* ordered SrMg0.5Zn0.5 (space group Fm-3m): r2SCAN meta-GGA unit cell volume (16 atoms) 529.1 Å³
* Ti6PtIn intermetallic (space group Pm-3): rSCAN unit cell volume (8 atoms) 134.1 Å³
* SrPdO3 (space group C2221): r2SCAN meta-GGA unit cell volume (Z = 8) 519.2 Å³
* α-MnMoO4 (space group C2/m): vdW-DF-cx unit cell volume 667.7 Å³, number of atoms in the cell 48, volume per atom 13.91 Å³
* Pb3Ge2Sn (space group P3m1): PET-MAD-S 1.6 (machine-learned potential) unit cell volume (Z = 1) 204.4 Å³, volume per atom 34.06 Å³
* Ba6Pd2Zn intermetallic (space group P-31m): MACE-MPA-0 (machine-learned potential) unit cell volume 437.0 Å³, number of atoms in the cell 9
* PbSi5N8 (space group R-3m): GFN1-xTB (tight binding) unit cell volume (hexagonal axes, 42 atoms) 409.6 Å³
* magnesium molybdate (space group P4/nbm): HSE06 hybrid DFT unit cell volume (Z = 2) 128.5 Å³